Simulation summary

Task: estimate the r2SCAN+rVV10 result for MnNiV2O7 (C2) (remark: not the ground state).
Answer: magnetic moment 7.00 μB per formula unit

Q: What does r²SCAN give for monoclinic Cu₃AuO₄ (No. 10)?
A: The net magnetic moment is 0.00 μB per formula unit.